- neodymium orthoferrite perovskite (NdFeO3): a learned potential, harmonic, at constant volume, without any electrons' part, on a structure that the potential relaxed and DFT didn't harmonic vibrational heat capacity at T = 298 K using a machine-learning force field (MLFF) 100.0 J/(mol K)
- X1-holmium monosilicate (Ho2SiO5): r2SCAN S_vib at 50 K 11.2 J/(mol K), S_vib at 100 K 40.8 J/(mol K), S_vib at 200 K 101.6 J/(mol K), S_vib at 298 K 153.6 J/(mol K), S_vib at 600 K 268.0 J/(mol K), S_vib at 1000 K 363.2 J/(mol K)
- monoclinic Fr2Pt3O8 (C2/m): r2SCAN energy above the convex hull 8 meV/atom, DOS at the Fermi level 0.10 per eV per atom, Sommerfeld constant without mass enhancement 3.2 mJ/(mol K²), volumetric mass density 8.34 g/cm³, formation energy per atom including spin-orbit coupling -0.882 eV atom⁻¹
- Ca(H2SO4)2(HSO4)2 (P-1): r2SCAN+rVV10 isochoric molar heat capacity at 50 K 100 J/(mol K), isochoric molar heat capacity at 100 K 173 J/(mol K), isochoric molar heat capacity at 200 K 275 J/(mol K), isochoric molar heat capacity at 298 K 356 J/(mol K), isochoric molar heat capacity at 600 K 508 J/(mol K), isochoric molar heat capacity at 1000 K 586 J/(mol K)
- tetragonal TaVSi2As2 (P4mm), +3.6% biaxial strain in the (110) plane: PBEsol+DMFT electronic specific-heat coefficient γ 3.900 mJ/(mol K²)
- monoclinic CaH2P4O12 (P21/c): r2SCAN isochoric molar heat capacity at 50 K 49 J/(mol K), isochoric molar heat capacity at 100 K 114 J/(mol K), isochoric molar heat capacity at 200 K 209 J/(mol K), isochoric molar heat capacity at 298 K 274 J/(mol K), isochoric molar heat capacity at 600 K 380 J/(mol K), isochoric molar heat capacity at 1000 K 429 J/(mol K)
- NbWSi (Fmmm): PBEsol+DMFT electronic specific-heat coefficient γ 6.216 mJ/(mol K²)
- hexagonal Yb7Au3 (P63mc): r2SCAN energy above the convex hull 0.0 meV/atom, cohesive energy (E_coh) 3.10 eV atom⁻¹, DOS at the Fermi level 0.83 per eV per atom, Sommerfeld constant without mass enhancement 19.7 mJ/(mol K²), volumetric mass density 10.53 g/cm³, formation energy per atom including spin-orbit coupling -0.680 eV atom⁻¹
- Am2Ti3O8 (C2/m): r2SCAN+U energy above the convex hull 26 meV/atom, DOS at the Fermi level 0.18 per eV per atom, Sommerfeld constant without mass enhancement 5.5 mJ/(mol K²), volumetric mass density 7.41 g/cm³, formation energy per atom including spin-orbit coupling -3.321 eV atom⁻¹
- rhombohedral Sb3As (R-3m): r2SCAN+rVV10 energy above the convex hull 73 meV/atom, cohesive energy (E_coh) 2.79 eV atom⁻¹, DOS at the Fermi level 0.35 per eV per atom, Sommerfeld constant without mass enhancement 3.28 mJ/(mol K²), volumetric mass density 6.91 g/cm³, formation energy per atom including spin-orbit coupling 0.069 eV atom⁻¹
- Z phase (NbCrN): PBEsol+DMFT electronic specific-heat coefficient γ 3.042 mJ/(mol K²)
- orthorhombic RhZn2 (Fddd): r2SCAN energy above the convex hull 53 meV/atom, cohesive energy (E_coh) 3.17 eV atom⁻¹, DOS at the Fermi level 0.39 per eV per atom, Sommerfeld constant without mass enhancement 2.76 mJ/(mol K²), volumetric mass density 9.54 g/cm³
- trigonal Ba3O2Cl (P-3m1): r2SCAN, harmonic first phonon band gap edge ratio from r2SCAN (upper/lower, 1 when there is no gap) 1.08, r2SCAN-calculated energy of zero-point motion 27.3 meV/atom, S_vib(298 K, r2SCAN) 222.6 J/(mol K)
- tetragonal Sc4HfAl3 (P4/mmm): r2SCAN energy above the convex hull 58 meV/atom, cohesive energy (E_coh) 4.50 eV atom⁻¹, DOS at the Fermi level 0.58 per eV per atom, Sommerfeld constant without mass enhancement 10.96 mJ/(mol K²), volumetric mass density 4.50 g/cm³, formation energy per atom including spin-orbit coupling -0.348 eV atom⁻¹
- tetragonal Hf4VRu5 (P4/mmm): r2SCAN energy above the convex hull 44 meV/atom, cohesive energy (E_coh) 6.87 eV atom⁻¹, DOS at the Fermi level 0.28 per eV per atom, Sommerfeld constant without mass enhancement 6.5 mJ/(mol K²), volumetric mass density 13.02 g/cm³, formation energy per atom including spin-orbit coupling -0.721 eV atom⁻¹
- ScZnIn (Imm2): r2SCAN energy above the convex hull 42 meV/atom, cohesive energy (E_coh) 3.07 eV atom⁻¹, DOS at the Fermi level 0.49 per eV per atom, Sommerfeld constant without mass enhancement 3.48 mJ/(mol K²), volumetric mass density 6.22 g/cm³
- trigonal Ti5B4C3 (P-3m1): r2SCAN, harmonic first phonon band gap edge ratio from r2SCAN (upper/lower, 1 when there is no gap) 1, r2SCAN-calculated energy of zero-point motion 93.4 meV/atom, S_vib(298 K, r2SCAN) 128 J/(mol K)
- rhombohedral V3WTe7Se (R3m): r2SCAN+rVV10 energy above the convex hull 125 meV/atom, cohesive energy (E_coh) 4.00 eV atom⁻¹, DOS at the Fermi level 0.11 per eV per atom, Sommerfeld constant without mass enhancement 3.1 mJ/(mol K²), volumetric mass density 7.18 g/cm³, formation energy per atom including spin-orbit coupling -0.366 eV atom⁻¹
- LaPt2CuGa2 (Cmmm): r2SCAN energy above the convex hull 90 meV/atom, cohesive energy (E_coh) 4.95 eV atom⁻¹, DOS at the Fermi level 0.51 per eV per atom, Sommerfeld constant without mass enhancement 7.14 mJ/(mol K²), volumetric mass density 11.42 g/cm³, formation energy per atom including spin-orbit coupling -0.791 eV atom⁻¹
- orthorhombic Ba3TaAs3O (Pnma): r2SCAN+rVV10 isochoric molar heat capacity at 50 K 86.4 J/(mol K), isochoric molar heat capacity at 100 K 140.0 J/(mol K), isochoric molar heat capacity at 200 K 175.2 J/(mol K), isochoric molar heat capacity at 298 K 186.4 J/(mol K), isochoric molar heat capacity at 600 K 196.0 J/(mol K), isochoric molar heat capacity at 1000 K 198.4 J/(mol K)
- tetragonal BaMg4Sn8 (I4/mmm): r2SCAN energy above the convex hull 170 meV/atom, cohesive energy (E_coh) 2.81 eV atom⁻¹, DOS at the Fermi level 0.49 per eV per atom, Sommerfeld constant without mass enhancement 14.8 mJ/(mol K²), volumetric mass density 5.66 g/cm³, formation energy per atom including spin-orbit coupling -0.114 eV atom⁻¹
- orthorhombic RbBeTiS3 (Cmcm): r2SCAN energy above the convex hull 34 meV/atom, cohesive energy (E_coh) 4.47 eV atom⁻¹, DOS at the Fermi level 0.14 per eV per atom, Sommerfeld constant without mass enhancement 1.92 mJ/(mol K²), volumetric mass density 3.10 g/cm³
- orthorhombic SrNiGeZn2 (Cmcm): PBEsol+DMFT electronic specific-heat coefficient γ 4.725 mJ/(mol K²)
- trigonal Ba2Ca7 (P-31m): r2SCAN energy above the convex hull 33 meV/atom, cohesive energy (E_coh) 2.04 eV atom⁻¹, DOS at the Fermi level 1.20 per eV per atom, Sommerfeld constant without mass enhancement 25.47 mJ/(mol K²), volumetric mass density 2.15 g/cm³